Calculated properties

compound & space group & theory & result \\
\hline
RbAsBrF$_{3}$ & P-1, #2 & r2SCAN & average atomic basin volume of rubidium from Bader analysis 27.0 Å^3; average atomic basin volume of arsenic from Bader analysis 15.7 Å^3; average atomic basin volume of bromine from Bader analysis 41.0 Å^3; average atomic basin volume of fluorine from Bader analysis 15.9 Å^3 \\
C$_{14}$H$_{6}$Cl$_{2}$F$_{4}$N$_{6}$ & P2$_{1}$/c, #14 & r²SCAN+rVV10 & average atomic basin volume of carbon from Bader analysis 8.5 Å^3; average atomic basin volume of hydrogen from Bader analysis 4.3 Å^3; average atomic basin volume of nitrogen from Bader analysis 13.7 Å^3; average atomic basin volume of chlorine from Bader analysis 29.2 Å^3; average atomic basin volume of fluorine from Bader analysis 15.0 Å^3 \\